First-principles data

- Sb2SeTe2, two-dimensional (2D) nanosheet, two layers, turned 180°, Te over Sb: MACE-MPA-0+D3(BJ) (machine-learned potential) bilayer E_bind per unit area 0.457 J/m^2
- ZrAsBr, sheet, two layers, parallel, As over As: PET-OMat-S+D3(BJ) (machine-learned potential) bilayer E_bind per unit area 0.364 J/m^2
- InBiPBr, two-dimensional (2D) nanosheet, two layers, turned 180°, Bi over Br: PBE+D3(BJ) bilayer E_bind per unit area 0.297 J/m^2
- lead iodide, two-dimensional (2D) nanosheet, two layers, parallel, I over I: r2SCAN+D3(BJ) bilayer E_bind per unit area 0.096 J/m^2
- LuTlPI, two-dimensional (2D) nanosheet, two layers, turned 180°, Tl over Lu: rev-vdW-DF2 bilayer E_bind per unit area 0.218 J/m^2
- tungsten ditelluride, two-dimensional (2D) nanosheet, two layers, turned 180°, Te over a hollow: rev-vdW-DF2 (remark: doubtful) bilayer E_bind per unit area 0.276 J/m^2
- InGaSeTe, two-dimensional (2D) nanosheet, two layers, turned 180°, Se over Te: SevenNet-0+D3(BJ) (machine-learned potential) bilayer E_bind per unit area 0.221 J/m^2
- BiAsSe2Te, two-dimensional (2D) nanosheet, two layers, parallel, Te over Se: PET-OMat-S+D3(BJ) (machine-learned potential) bilayer E_bind per unit area 0.216 J/m^2
- hafnium disulfide, two-dimensional (2D) nanosheet, two layers, turned 180°, S over Hf: PET-MAD-S 1.6+D3(BJ) (machine-learned potential) bilayer E_bind per unit area 0.312 J/m^2
- SnSSe, two-dimensional (2D) nanosheet, two layers, turned 180°, Se over S: PET-MAD-S 1.6+D3(BJ) (machine-learned potential) bilayer E_bind per unit area 0.164 J/m^2
- In2SeS, two-dimensional (2D) nanosheet, two layers, parallel, S over a hollow: r2SCAN+D3(BJ) bilayer E_bind per unit area 0.250 J/m^2
- Ge2SbBiSe5, two-dimensional (2D) nanosheet, two layers, parallel, Se over Se: r2SCAN+rVV10 bilayer E_bind per unit area 0.182 J/m^2
- gallium selenide, two-dimensional (2D) nanosheet, two layers, parallel, Se over Ga: LDA bilayer E_bind per unit area 0.145 J/m^2
- SnS2, sheet, two layers, turned 180°, S over Sn: LDA bilayer E_bind per unit area 0.173 J/m^2
- bismuth selenide, two-dimensional (2D) nanosheet, two layers, turned 180°, Se over Se: PBE+D4 bilayer E_bind per unit area 0.204 J/m^2
- MoSeTe, two-dimensional (2D) nanosheet, two layers, turned 180°, Se over Te: SevenNet-l3i5+D3(BJ) (machine-learned potential) bilayer E_bind per unit area 0.452 J/m^2